LuCu₃In₂O₆ (space group C2/m, monoclinic), temperature: 300, grain: 50, mass of: Lu, mass: 114.8 by Boltzmann equation in the hybrid HSE06, with Lu's mass set to 114.8 → mean lattice thermal conductivity in grains of 50 nm at 300 K by the Boltzmann equation in HSE06, with one element's mass changed 7.56 W/(m K)